Computed values

r2SCAN+rVV10 gives orthorhombic SrGaBi (Pnma, orthorhombic) a cell volume V (Z = 4) of 380.3 Å³.

r2SCAN gives orthorhombic HfNb2AlC4 (Pmmm, orthorhombic) a unit-cell volume of 89.40 Å³ and a number of formula units Z of 1.